Task: estimate the r²SCAN+U result for LiCoP2O7 (space group P21).
Answer: Weiss constant θ -77 K

Task: estimate the DFT (r2SCAN) result for Gd3(BO3)2F3 (space group C2/c).
Answer: Weiss constant θ -0.38 K

Q: What does r²SCAN+U+rVV10 give for CuTcBr6 (space group C2/m)?
A: The Weiss constant θ is -64 K.

Task: estimate the DFT (r2SCAN) result for Sc6MgZr (space group P4/mmm).
Answer: Weiss constant θ 217 K